Computed values

- Cs4UO5 (space group I4/m): HSE K_HSE06 16 GPa, shear modulus (HSE06) 8 GPa, E (HSE06) 21 GPa